crystal & space group & system & theory & remark & result \\
\hline
CaN & C2/m & 300 K & r2SCAN & - & lattice thermal conductivity within one 100 nm grain (a) 3.0 W/(m K); lattice thermal conductivity within one 100 nm grain (b) 7.4 W/(m K); lattice thermal conductivity within one 100 nm grain (c) 4.7 W/(m K) \\
TiNb2Ru3 & P-3m1 & (10-10) surface, 11.4 Å film & PET-OMAD-S (machine-learned potential) & - & surface energy 2.29 J/m² \\
BaAgAuSe$_2$ & Cmme & - & HSE06 & - & volume 25.9 Å³ per atom \\
Pd$_{12}$GaBi$_3$ & P4/mmm & - & r2SCAN & - & unscreened plasma energy of free electrons 3.15 eV; least unscreened plasma energy over polarisations 2.55 eV; plasmonic quality −ε1/ε2 at 633 nm 0.10; sunlight absorbed by an opaque piece 37 %; daylight through a 10 nm film 13 %; width of hyperbolic range 0.00 eV \\
Cs$_3$HS$_2$O$_8$ & C2/m & - & r2SCAN with spin–orbit coupling & - & valence spin splitting 0.00 meV; valence spin splitting coefficient α 0.00 eV Å; conduction spin splitting 0.00 meV; conduction spin splitting coefficient α 0.00 eV Å \\
aluminum fluoride (0001) with a scandium monosilicide (001) overlayer, lattice match 3 & - & - & r2SCAN+rVV10 & - & shortest distance across 2.04 Å; interface dipole -2.42 eV \\
Rh$_5$Ni & P4/mmm & +2% [001] uniaxial strain & AM05 & - & volume 13.0 Å³ per atom \\
CaZnGe & P63/mmc & - & r2SCAN with spin–orbit coupling & The undoped crystal's own electrons and holes change the coefficient by 10 μV/K or more up to 10²⁰ per cm³ at 300 K, up to 10²⁰ at 600 K and up to 10²⁰ at 900 K, and the second set's often at heavier doping and lower temperature too. Those values, of which some even have their sign reversed, hang on the overlap, and on giving electrons and holes the same relaxation time. r2SCAN can close a real gap. HSE06 gives these bands no gap & undoped conductivity over relaxation time (a, 300 K) 34 ×10¹⁸ per Ω m s; undoped conductivity over relaxation time (a, 600 K) 42 ×10¹⁸ per Ω m s; undoped conductivity over relaxation time (a, 900 K) 53 ×10¹⁸ per Ω m s; undoped conductivity over relaxation time (c, 600 K) 22 ×10¹⁸ per Ω m s; undoped conductivity over relaxation time (c, 900 K) 25 ×10¹⁸ per Ω m s \\
La6RuRh2Pd & R3 & - & r2SCAN & - & resistivity times mean free path along worst axis 38.8 ×10⁻¹⁶ Ω m² \\
Ti$_5$O & C2/c & - & r2SCAN & - & elastic constant (C46) -26.1 GPa \\
C$_{32}$H$_{20}$Co$_2$N$_2$O$_8$ & C2/m & - & r2SCAN+rVV10 & - & field gradient Vzz (N) -7.81 ×10²¹ V/m²; field gradient's asymmetry (N) 0.42; quadrupole coupling size (N) 3.86 MHz; highest NQR line (N) 3.30 MHz; field gradient Vzz (Co) -8.49 ×10²¹ V/m²; field gradient's asymmetry (Co) 0.13 \\
MgPSeS$_2$ & C2/m & - & HSE06 & - & calculated band gap 3.45 eV \\
film of platinum(111) on thorium silicate (100) & - & - & r2SCAN+rVV10 with HSE06 band edges & this method failed a lab check: a barrier's change between two metals on one substrate & electron barrier 3.66 eV; hole barrier 3.14 eV \\
HfTaNb2S8 & C2/m & +3% biaxial strain in the (100) plane & HSE06+D3(BJ) & - & calculated band gap 0.00 eV \\
ZnSiN$_2$ & P3m1 & +0.75% [11-20] uniaxial strain & r2SCAN & - & mean transverse strain -0.184 % \\
monoclinic Co2IrBi & P21/m & spin polarization neglected & r2SCAN+rVV10 & - & density 13.69 g/cm³; cohesive energy 4.55 eV/atom; states at Fermi level 1.115 per eV per atom \\